Calculated properties

## tetragonal HfO2
PBEsol results
mean electronic dielectric constant ε∞: 5.133
observed: HfO2 (phase not stated): electronic permittivity 4 (refractive index squared)

## rock-salt LiCl (Fm-3m)
PBE results
mean electronic dielectric constant ε∞: 2.948
n_avg (long-wavelength limit, mean over directions): 1.717
birefringence (ne − no): 0.000
observed: electronic permittivity 2.75, refractive index 1.662 (at 589 nm, 298 K)